Calculated properties

Task: estimate the r2SCAN result for YRuO3 in Pnma.
Answer: electron effective mass mn* (density of states) 5.5 mₑ, effective density of states in the conduction band at 300 K 3.2e+20 cm^-3, spacing of the two lowest conduction bands in the spin channel of the CBM 0.00 eV, effective mass of a hole (m*h) 2.2 mₑ, hole DOS effective mass 6.6 mₑ and effective valence band density of states (300 K) 4.2e+20 cm^-3

Q: What does r²SCAN+rVV10 give for CsSeCN in Pnma?
A: The electron effective mass mn* (density of states) is 2.7 mₑ, the effective density of states in the conduction band at 300 K is 1.1e+20 cm^-3, the energy offset of the second conduction band from the first is 0.00 eV, the effective mass of a hole (m*h) is 3.1 mₑ, the hole DOS effective mass is 10 mₑ and the effective valence band density of states (300 K) is 8.4e+20 cm^-3.

Q: What does r2SCAN give for K2Zn(SO4)2·6H2O in P21/c?
A: The electron effective mass mn* (density of states) is 0.53 mₑ, the effective density of states in the conduction band at 300 K is 9.7e+18 cm^-3, the energy offset of the second conduction band from the first is 0.91 eV, the effective mass of a hole (m*h) is 18 mₑ, the hole DOS effective mass is 15 mₑ and the effective valence band density of states (300 K) is 1.5e+21 cm^-3.

Task: estimate the r2SCAN result for BaSrCu2Se2F2 in P4mm.
Answer: electron effective mass mn* (density of states) 0.33 mₑ, effective density of states in the conduction band at 300 K 4.7e+18 cm^-3, energy offset of the second conduction band from the first 0.04 eV, effective mass of a hole (m*h) 1.0 mₑ, hole DOS effective mass 3.7 mₑ and effective valence band density of states (300 K) 1.8e+20 cm^-3

Q: What does r²SCAN+U give for Ni5O6 in C2/m?
A: The electron effective mass mn* (density of states) is 1.2 mₑ, the effective density of states in the conduction band at 300 K is 3.3e+19 cm^-3, the spacing of the two lowest conduction bands in the spin channel of the CBM is 1.87 eV, the energy offset to the CBM of the other spin channel is 0.07 eV, the effective mass of a hole (m*h) is 1.8 mₑ and the hole DOS effective mass is 2.1 mₑ.

Task: estimate the r²SCAN+U result for Li4Cu3FeO8 in R-3m.
Answer: electron effective mass mn* (density of states) 4.9 mₑ, effective density of states in the conduction band at 300 K 2.7e+20 cm^-3, spacing of the two lowest conduction bands in the spin channel of the CBM 0.06 eV, effective mass of a hole (m*h) 3.2 mₑ, hole DOS effective mass 6.6 mₑ and effective valence band density of states (300 K) 4.2e+20 cm^-3

Task: estimate the r²SCAN+rVV10 result for Fr2LiYbBr6 in Fm-3m.
Answer: electron effective mass mn* (density of states) 7.9 mₑ, effective density of states in the conduction band at 300 K 5.6e+20 cm^-3, spacing of the two lowest conduction bands in the spin channel of the CBM 4.83 eV, effective mass of a hole (m*h) 1.8 mₑ, hole DOS effective mass 5.4 mₑ and effective valence band density of states (300 K) 3.2e+20 cm^-3

Task: estimate the r²SCAN+rVV10 result for RbSnPS4 in P21/m.
Answer: electron effective mass mn* (density of states) 1.1 mₑ, effective density of states in the conduction band at 300 K 2.8e+19 cm^-3, energy offset of the second conduction band from the first 0.00 eV, effective mass of a hole (m*h) 1.1 mₑ, hole DOS effective mass 2.4 mₑ and effective valence band density of states (300 K) 9.5e+19 cm^-3